First-principles data

B2 MoW | AM05 | volume of the conventional unit cell: 31.09 Å³ | number of formula units Z: 1 | volume per atom: 15.55 Å³
Bi₂Hg₃ (Pn3̄m, cubic) | SevenNet-0 (machine-learned potential) | unit cell volume: 360.0 Å³ | number of atoms in the cell: 10
alpha-potassium alanate | r²SCAN | unit-cell volume: 364.3 Å³ | number of atoms in the cell: 24 | volume per atom: 15.18 Å³
GaSiO₃ (P3̄1m, trigonal) | r²SCAN | volume of the conventional unit cell: 114.2 Å³ | number of atoms in the cell: 10
Y₄As₂Se₃ (P6̄m2, hexagonal) | r²SCAN | cell volume: 249.4 Å³ | number of atoms in the cell: 9
sodium disulfide (NaS) (P1̄, triclinic) | r²SCAN | conventional cell volume: 96.36 Å³ | number of atoms in the cell: 4
BiInSr (P6₃/mmc, hexagonal) | PET-OMAD-S (machine-learned potential) | unit cell volume (6 atoms): 191.7 Å³
Cu₃AgPd₂ (Fddd, orthorhombic) | EAM (force field) | cell volume (Z = 8): 667.0 Å³ | volume per atom: 13.90 Å³
In₄HgP₄S (R3m, rhombohedral) | GGA-PBEsol | unit cell volume (hexagonal axes, 30 atoms): 761.6 Å³
trititanium pentoxide (Ti₃O₅) (Cmcm, orthorhombic) | r²SCAN | unit cell volume (Z = 4): 369.3 Å³
wurtzite CdSe (P63mc) | HSE | unit cell volume (Z = 2): 116.1 Å³ | volume per atom: 29.03 Å³
ordered Mg₀.₁₂₅Cd₀.₁₂₅Hg₀.₅Zn₀.₂₅Te (Cm, monoclinic) | PET-MAD-S 1.6 (machine-learned potential) | conventional cell volume: 1072 Å³ | number of atoms in the cell: 32 | volume per atom: 33.49 Å³
Zn₃PbSe₄ (R3m, rhombohedral) | r²SCAN | unit cell volume (hexagonal axes, 24 atoms): 624.9 Å³
Mg4In3Ga2 (C2/m) | GGA-PBEsol | volume of the unit cell (18 atoms): 382.1 Å³
InRb₂CsCl₄ (P2/m, monoclinic) | SCAN+rVV10 | volume of the unit cell: 286.5 Å³ | number of atoms in the cell: 8 | volume per atom: 35.81 Å³
CdMgS₂ (P3m1, trigonal) | GGA-PBE | volume of the conventional unit cell: 97.96 Å³ | number of formula units Z: 1
Zr4Ti4Cu3Ag (I4mm) | r²SCAN | unit cell volume (Z = 2): 427.3 Å³
BiIn₄Cu₂SbTe₄ (C222, orthorhombic) | LDA | cell volume: 747.7 Å³ | number of formula units Z: 2
Os₃RuSi₄ (Im3̄m, cubic) | PET-OMAD-S (machine-learned potential) | conventional cell volume (Z = 2): 201.0 Å³
BaLa2Se4 (I-42d) | HSE | cell volume: 796.9 Å³ | number of atoms in the cell: 28
Ni2Pd4Co3In3 (P3m1) | PET-OMat-S (machine-learned potential) | unit cell volume (Z = 1): 178.2 Å³ | volume per atom: 14.85 Å³
Pd₄CrTi (C2/m, monoclinic) | r²SCAN (remark: not the ground state; doubtful) | unit cell volume: 178.7 Å³ | number of formula units Z: 2
ZnMgSb₄ (P2₁/c, monoclinic) | r²SCAN+rVV10 | cell volume: 786.2 Å³ | number of formula units Z: 4
vanadium aluminum carbide MAX phase (P6₃/mmc, hexagonal) | RPBE | cell volume V (Z = 2): 97.92 Å³
AgKRbAs (Ama2, orthorhombic) | r²SCAN+rVV10 | unit-cell volume: 489.6 Å³ | number of formula units Z: 4
SrPdPb3 (I4mm) | r²SCAN+rVV10+SOC | unit cell volume (Z = 2): 285.9 Å³
AlRu₂LaO₆ (Pmn2₁, orthorhombic) | MACE-MPA-0 (machine-learned potential) | unit cell volume (Z = 2): 223.8 Å³
TiCo2Be (Fm-3m) | GGA-PBEsol | unit cell volume: 167.7 Å³ | number of atoms in the cell: 16 | volume per atom: 10.48 Å³
Ag₂PdNiO₄ (P2/m, monoclinic) | vdW-DF-cx | unit-cell volume (8 atoms): 100.1 Å³ | volume per atom: 12.51 Å³
palladium ditelluride (PdTe₂) (C2/m, monoclinic) | GGA-PBE | unit cell volume: 151.5 Å³ | number of atoms in the cell: 6 | volume per atom: 25.25 Å³
Al₂NbTi (P4/mmm, tetragonal) | HSE | unit-cell volume (4 atoms): 64.74 Å³
ZnPb₂SeTe₂ (P3m1, trigonal) | PET-OMat-S (machine-learned potential) | unit cell volume (Z = 1): 187.6 Å³ | volume per atom: 31.27 Å³